formula	symmetry	case	theory	remark	result
BaY2S4	Cmcm	-	r2SCAN+rVV10	-	rms displacement along one axis at 0 K (Ba) 0.040 Å; rms displacement along one axis at 0 K (Y) 0.040 Å; rms displacement along one axis at 0 K (S) 0.053 Å
C₁₈H₁₂CrF₆	P-1, triclinic	-	r2SCAN+rVV10	-	electron density of states mass 1.7 m_e; effective density of conduction states at 300 K 5.3e+19 per cm³; distance to the next conduction band 0.45 eV; hole mass 24 m_e; hole density of states mass 15 m_e; effective density of valence states at 300 K 1.4e+21 per cm³
Co2 La9 Sn3	P-3m1, trigonal	-	r2SCAN	-	formation energy -0.49 eV/atom
cubic AlP(110)/tetragonal Ga₂AsP(100) [zincblende (110)] interface, lattice match 3	-	-	r2SCAN+rVV10	-	work of separation 1.24 J/m²; shortest distance across 2.24 Å; interface dipole -0.04 eV
In1 Se2 Zr1	P-3m1, trigonal	-	r2SCAN+rVV10	-	reflectance (450 nm) 33 %; reflectance (550 nm) 41 %; reflectance (633 nm) 34 %; reflectance (650 nm) 32 %
orthorhombic KCdF₃	Pnma, orthorhombic	-	r2SCAN	-	field gradient Vzz (K) -1.11 ×10²¹ V/m²; field gradient's asymmetry (K) 0.38; quadrupole coupling size (K) 1.62 MHz; highest NQR line (K) 0.831 MHz; field gradient Vzz (Cd) 0.60 ×10²¹ V/m²; field gradient's asymmetry (Cd) 0.99
Ca1 Cr1 O4	I4₁/amd, tetragonal	electrons	HSE06+SOC	-	highest power factor over relaxation time (300 K) 4.6 ×10¹⁰ W/(m K² s); highest power factor over relaxation time (600 K) 12 ×10¹⁰ W/(m K² s); highest power factor over relaxation time (900 K) 19 ×10¹⁰ W/(m K² s)
KNbS2	P63/mmc	holes	r2SCAN+SOC	The undoped crystal's own electrons and holes change the coefficient by 10 μV/K or more up to 10¹⁸ per cm³ at 900 K, and the second set's often at heavier doping and lower temperature too. Those values hang on the gap, and on giving electrons and holes the same relaxation time. r2SCAN usually makes a gap too narrow. HSE06 gives these bands a gap of 1.29 eV	Seebeck coefficient at 900 K (doping 1e+18 per cm³) 411 μV/K; Seebeck coefficient at 900 K (doping 1e+19 per cm³) 377 μV/K; Seebeck coefficient at 900 K (doping 1e+20 per cm³) 202 μV/K; Seebeck coefficient at 900 K (doping 1e+21 per cm³) 115 μV/K
Nb3MoIr4	Pmmm	-	r2SCAN	-	states at the Fermi level per eV per atom of its element (Nb 4d) 0.86; states at the Fermi level per eV per atom of its element (Mo 4d) 0.76; states at the Fermi level per eV per atom of its element (Ir 5d) 0.42
C1 F6 Hf2 N2	P4/mbm, tetragonal	-	r2SCAN	-	static dielectric constant 9.1
Ca1 O3 Sr2	P-3m1, trigonal	-	r2SCAN	-	bulk modulus 100 GPa
B4 Ca1 Hf1 Ru6	Pmmm, orthorhombic	-	r2SCAN	-	unscreened plasma energy of free electrons 4.05 eV; least unscreened plasma energy over polarisations 2.92 eV; lowest plasmon 10.40 eV; plasmonic quality −ε1/ε2 at 633 nm 0.05; sunlight absorbed by an opaque piece 40 %; daylight through a 10 nm film 33 %